compound & space group & theory & occupation n_4p per Ga atom & occupied Ga 4p band center relative to the Fermi level [eV] & occupation n_4s per Ge atom & occupied Ge 4s band center relative to the Fermi level [eV] & occupation n_4p per Ge atom & occupied Ge 4p band center relative to the Fermi level [eV] \\
\hline
Y3CrGa3Ge2 & P-62m & r²SCAN & 2.2 & -3.22 & 1.3 & -8.94 & 3.0 & -2.91 \\